Calculations on Mn3N (P-6m2) with r²SCAN yield a volume of the conventional unit cell of 36.18 Å³ and a number of formula units Z of 1.

With r²SCAN, we obtain for Ca1 Mg11 Rh1 (No. 12) a volume of the conventional unit cell of 585.0 Å³ and a number of atoms in the cell of 26.

Calculations on Mg2 Se3 Te3 Zn4 (No. 156) with GGA-PBEsol yield a volume of the conventional unit cell (12 atoms) of 318.3 Å³.

Calculations on rock-salt HgS (Fm-3m) with DFT-LDA yield a volume of the conventional unit cell of 157.8 Å³ and a number of atoms in the cell of 8.

With PET-OMAD-S (machine-learned potential), we obtain for trirutile LiNbWO6 a volume of the conventional unit cell of 203.9 Å³ and a number of atoms in the cell of 18.

With r2SCAN+U, we obtain for Cu1 O6 Rh2 (No. 136) a volume of the conventional unit cell (18 atoms) of 183.2 Å³.

Calculations on F6 Ga1 Na3 (No. 225) with SevenNet-0 (machine-learned potential) yield a volume of the conventional unit cell (Z = 4) of 551.4 Å³ and a volume per atom of 13.79 Å³.

With GGA-PBEsol, we obtain for Al2 As5 Ga2 In1 (No. 160) a volume of the conventional unit cell (hexagonal axes) of 715.3 Å³ and a number of formula units Z of 3.

Calculations on Al1 B7 N8 (No. 44) with r2SCAN+D3(BJ) yield a volume of the conventional unit cell (Z = 2) of 308.8 Å³ and a volume per atom of 9.651 Å³.

Calculations on Ag5 Ca5 Li1 Sn1 (No. 44) with r²SCAN yield a volume of the conventional unit cell (24 atoms) of 578.6 Å³.

With PET-OMAD-S (machine-learned potential), we obtain for Al1 C1 Hf1 Nb1 (No. 164) a volume of the conventional unit cell of 122.3 Å³ and a number of atoms in the cell of 8.

With r2SCAN+rVV10, we obtain for Ga4 S3 Se5 Zn2 (No. 4) a volume of the conventional unit cell of 626.6 Å³, a number of formula units Z of 2 and a volume per atom of 22.38 Å³.

Calculations on LiMgTeI (R3m) with r²SCAN yield a volume of the conventional unit cell (hexagonal axes) of 401.2 Å³ and a number of formula units Z of 3.

With r²SCAN, we obtain for V3O (I-42m) a volume of the conventional unit cell (Z = 8) of 358.3 Å³.

Calculations on MoSi2-type Au2Al (No. 139) with OFR2 yield a volume of the conventional unit cell (Z = 2) of 97.00 Å³ and a volume per atom of 16.17 Å³.

With SevenNet-0+D3(BJ) (machine-learned potential), we obtain for Hf2Ti2N4BrCl3 (Pm) a volume of the conventional unit cell (12 atoms) of 220.3 Å³.

With SevenNet-l3i5 (machine-learned potential), we obtain for Cu1 I1 O2 Sr2 (No. 166) a volume of the conventional unit cell (hexagonal axes, 18 atoms) of 442.9 Å³.

Calculations on C15 NbCo2 with GGA-PBEsol yield a volume of the conventional unit cell (Z = 8) of 293.5 Å³.

With HISS+SOC, we obtain for Ni1 Sn3 Sr1 (No. 107) a volume of the conventional unit cell (Z = 2) of 240.8 Å³.

Calculations on L12 Ni3Pt with LAK (remark: doubtful) yield a volume of the conventional unit cell of 50.13 Å³ and a number of formula units Z of 1.

Calculations on Pb3 S1 Se2 (No. 71) with SevenNet-0 (machine-learned potential) yield a volume of the conventional unit cell (12 atoms) of 348.9 Å³ and a volume per atom of 29.08 Å³.

With GGA-PBE, we obtain for C2 Si1 Ta1 (No. 186) a volume of the conventional unit cell of 99.41 Å³, a number of formula units Z of 2 and a volume per atom of 12.43 Å³.

Calculations on Cl1 Co1 (No. 225) with r2SCAN+rVV10 yield a volume of the conventional unit cell of 122.8 Å³, a number of atoms in the cell of 8 and a volume per atom of 15.35 Å³.

With HSE, we obtain for Rb1 S2 Yb1 (No. 194) a volume of the conventional unit cell (Z = 2) of 209.7 Å³ and a volume per atom of 26.21 Å³.